Computed values

According to DFT (r2SCAN), the (11-20) surface of LaRhGe in P63/mmc (6.4 Å film) has an average nearest-neighbor distance of 2.659 angstrom, a height difference between the highest and lowest nuclei in the film of 4.276 angstrom and a shortest interatomic contact of 2.343 angstrom.

According to DFT (r2SCAN), Ti2Fe7Al2Si in Immm has a magnetic moment of 0.0 μ_B/atom.

According to r²SCAN+rVV10, NaCuZn2Cl6 in C2/c has a Cu 3d PDOS per atom integrated over occupied states of 9.8, an occupied Cu 3d band centre relative to the VBM of -0.52 eV, a Zn 3d PDOS per atom integrated over occupied states of 10, an occupied Zn 3d band centre relative to the VBM of -7.27 eV, a Cl 3p PDOS per atom integrated over occupied states of 5.7 and an occupied Cl 3p band centre relative to the VBM of -3.96 eV.

According to r²SCAN+rVV10, non-crystalline (Ta2O5)0.472(Bi2O3)0.154(TiO2)0.26(BaO)0.114 (remark: a learned potential made the glass) has an isochoric specific heat capacity from harmonic phonons at 100 K of 0.137 J g⁻¹ K⁻¹, an isochoric specific heat capacity from harmonic phonons at 150 K of 0.196 J g⁻¹ K⁻¹, an isochoric specific heat capacity from harmonic phonons at 200 K of 0.241 J g⁻¹ K⁻¹, an isochoric specific heat capacity from harmonic phonons at 250 K of 0.275 J g⁻¹ K⁻¹, an isochoric specific heat capacity from harmonic phonons at room temperature of 0.301 J g⁻¹ K⁻¹ and an isochoric specific heat capacity from harmonic phonons at 400 K of 0.334 J g⁻¹ K⁻¹.